DFT results

compound, space group, functional, result
Cs2RbPu3F12, R-3m, r2SCAN meta-GGA, site moments (Pu) 4.30 μB
NaBaPuCl6, P-31c, r²SCAN+U, site moments (Pu) 4.72 μB
FeNi6Zn2, P-62m, r2SCAN meta-GGA, site moments (Fe) 3.01 μB
MnPt5Au2, I4/mmm, r2SCAN meta-GGA, site moments (Mn) 4.09 μB; site moments (Au) 0.04 μB
Y12Co6Si, Im-3, r2SCAN meta-GGA, site moments (Y) -0.13 μB; site moments (Co) 0.95 μB
LaZn3Ti4O12, Im-3, r²SCAN+U, site moments (Ti) 0.20 μB
Eu4P2I3, P-3m1, r²SCAN+rVV10, site moments (P) -0.14 μB
CsLiVCl6, P312, r²SCAN+U+rVV10, site moments (V) 1.00 μB
Am2Zr2O7, Fd-3m, r2SCAN meta-GGA, site moments (Am) 5.42 μB
VNi9Si2, P4/mmm, r2SCAN meta-GGA, site moments (V) 0.23 μB
SrCrF6, C2/m, r²SCAN+U, site moments (Cr) 1.62 μB
VCr, Pm-3m, r2SCAN meta-GGA, site moments (V) -0.96 μB; site moments (Cr) 1.69 μB
Rb2KPuF6, P2_1/c, r²SCAN+U, site moments (Pu) 4.37 μB
Ra2CrPuO6, Fm-3m, r²SCAN+U, site moments (Cr) 2.48 μB; site moments (Pu) -2.67 μB
Ce4UO10, I4/m, r²SCAN+U, site moments (U) 0.89 μB
CuGaRhO4, Imma, r2SCAN meta-GGA, site moments (Cu) 0.50 μB; site moments (Rh) 0.19 μB